Computed values

| Formula | Space group | Theory | Remark | Unit cell volume (9 atoms) [Å³] |
|---|---|---|---|---|
| BaRhO$_{6}$Cl | P312, #149 | GGA-PBEsol | doubtful: two programs disagree under PBEsol | 123.5 |